* La1 Na3 O3 in No. 221: r2SCANh net magnetization 0.00 Bohr magnetons per atom
* Al1 Co5 Ga4 in No. 123, -1.5% strain applied along the [110] axis: r2SCAN+rVV10 theoretical band-gap energy 0.00 eV
* Sb1 Sc2 Se1 in No. 166: DFT-r2SCAN minimum scandium–selenium bond distance d_min 2.79 Å, minimum scandium–antimony bond distance d_min 2.89 Å
* Au1 Ba2 Cu1 O4 in No. 123: DFT-r2SCAN square root of the c-axis mean-square displacement (MSD) of Ba at 298 K 0.088 Å, √⟨u_⊥c²⟩ of Ba at 298 K 0.079 Å, square root of the c-axis mean-square displacement (MSD) of Cu at 298 K 0.098 Å, √⟨u_⊥c²⟩ of Cu at 298 K 0.062 Å, square root of the c-axis mean-square displacement (MSD) of Au at 298 K 0.096 Å, √⟨u_⊥c²⟩ of Au at 298 K 0.104 Å
* C3H14F2N2O13S2U2 in No. 4: r2SCAN+rVV10 distance to the convex hull 74 meV atom⁻¹, E_coh 4.65 eV atom⁻¹, mass per unit volume 3.71 g cm⁻³, formation energy with SOC -1.428 eV atom⁻¹
* Al1 Cd1 Sb1 Se1 in No. 160: DFT-r2SCAN theoretical Eg^dir 0.903 eV
* Ca6 N1 O1 Sn2 in No. 225: PBEsol+SOC electron-phonon coupling parameter λep 0.22, Σλ_ν/λ for the three lowest phonon branches (ν = 1–3) 23 %, superconducting transition temperature 0.00 K, superconducting Tc from anisotropic theory 0.00 K, renormalized Sommerfeld coefficient γ0(1 + λep) 14 mJ/(K² mol of formula units), DOS at EF summed over both spin channels 0.49 per eV per atom
* Fe1 Na1 O6 Te2 in No. 61: r2SCAN+U principal component of the electric field gradient at the sodium site 1.12 ×10²¹ V/m², Na quadrupolar asymmetry parameter ηQ 0.81, absolute value of eQV_zz/h at the sodium nucleus 2.83 MHz, highest Na NQR frequency 1.56 MHz, principal component of the electric field gradient at the iron site -2.83 ×10²¹ V/m², Fe quadrupolar asymmetry parameter ηQ 0.49
* film of ZrO2(111) (Fm-3m) on WS2(0001) (P6_3/mmc): r2SCAN+rVV10 with HSE06 band edges valence band offset ΔEv (positive if lower in the substrate) -2.23 eV, conduction band offset ΔEc (positive if lower in the substrate) 1.26 eV
* O3 Sn1 Zr1 in No. 148: r2SCAN+rVV10 mass per unit volume 4.97 g cm⁻³, ΔE vs. competing phases 165 meV atom⁻¹, E_coh 6.30 eV atom⁻¹
* CaLaMo2O6 in Pm: r2SCAN+U distance to the convex hull 9 meV atom⁻¹, mass per unit volume 6.06 g cm⁻³
* Hg4 S1 Se1 Te2 in No. 121: PET-MAD-S 1.6 (machine-learned potential) bulk modulus 44 GPa